Crystal  Space group  System  Functional  Theoretical lowest direct band-gap energy E_dir [eV]
ordered Sc₀.₂₅Ga₀.₅Al₀.₂₅N  Pm  +2.25% shear, axes [100] and [010]  GLLB-SC  4.428